DFT results

| formula | symmetry | case | functional | mean of the two principal surface stresses (tension positive) [N/m] |
|---|---|---|---|---|
| AgIn₂SbTe₂ | I4̄m2, No. 119 | (116) surface, top layer AgIn₂SbTe₂, then AgIn₂SbTe₂ | r2SCAN+rVV10 | 0.4 |
| SmAgAs₂ | P4/nmm, No. 129 | (001) surface, top layer a half-occupied layer of As, then Sm | r²SCAN | -0.4 |
| Sr₅In₃ | I4/mcm, No. 140 | (101) surface, top layer a half-occupied layer of Sr, then Sr and In | r²SCAN | 0.4 |
| ZnInAsTe | R3m, No. 160 | (112̄0) surface, top layer ZnInAsTe, then ZnInAsTe | r2SCAN+rVV10 | 0.4 |
| tetragonal spinel copper manganite | - | (110) surface, top layer a half-occupied layer of Cu, then 2 O | r²SCAN | 1.3 |
| FeB-type YCu | - | (100) surface, top layer Y, then Cu | r²SCAN | 1.5 |
| Ta4C3N | Pm-3m | (110) surface, ending in half a plane of Ta2C2 over Ta2CN | r²SCAN | 3.3 |
| W₂Rh₃Zn | P4/mmm, No. 123 | (100) surface, top layer a half-occupied layer of Rh, then W₂Zn | r²SCAN | 2.0 |